Computed values

| formula | symmetry | method | remark | ΔEf [eV per atom] | measured |
|---|---|---|---|---|---|
| Th3P4-type Ti₃N₄ | #220 | HSE06 | - | -1.36 | - |
| trigonal MgHfSe₃ | #162 | r2SCAN | - | -1.46 | - |
| orthorhombic CaSiPAs | #24 | PET-MAD-S 1.6 (machine-learned potential) | - | -0.74 | - |
| AgAlO2 | Pna21 | PBEsol | - | -1.92 | - |
| Ni5Sb4O15 | P3c1 | HSE06 | - | -1.42 | - |
| orthorhombic VCoGe | #62 | r2SCAN | - | -0.28 | - |
| triclinic KCu₂MnCl₈ | #2 | r²SCAN+U+rVV10 | - | -1.13 | - |
| cubic TaTi₃C₄ | #221 | HSE06 | doubtful: it includes the strain energy of another functional's geometry | -1.01 | - |
| monoclinic Sc₂SnPo₄ | #12 | r²SCAN+rVV10 | - | -0.79 | - |
| Ti2Rh4SiGe | Cmmm | HSE06 | - | -1.09 | - |
| rhombohedral NiPdTe₆ | #148 | r²SCAN+rVV10 | - | -0.12 | - |
| tetragonal MgMnPd₂ | #123 | r2SCAN | - | -0.61 | - |
| hexagonal CaPt₂Au₃ | #191 | r2SCAN | - | -0.44 | - |
| tetragonal PtS | - | PET-MAD (a learned potential that was trained on r²SCAN), at its own relaxed structure and not DFT's | - | -0.54 | formation enthalpy -0.423 eV/atom (cooperite) |
| InGa2AlO6 | C2/c | r2SCAN | - | -2.30 | - |
| tetragonal CsRbCuAuCl₆ | #119 | PBEsol+D3(BJ) | - | -1.32 | - |
| tetragonal NaKSe | #129 | HSE06 | - | -0.99 | - |
| hexagonal CoPd | #187 | OFR2 | - | 0.11 | - |
| tetragonal TiCu₂P | #141 | r2SCAN | - | -0.63 | - |
| triclinic CaAg₂VO₄ | #2 | r²SCAN+U | - | -2.03 | - |
| orthorhombic La₃Ag₃Au | #44 | r2SCAN | - | -0.41 | - |
| tetragonal Cs₂Mg₂PAs | #99 | PBEsol | - | -0.67 | - |
| rhombohedral Ba₃SrGa₃Al₃O₁₂Te | #161 | r2SCAN | - | -2.81 | - |
| Ru2AlSi | P4/mmm | r2SCAN | - | -0.75 | - |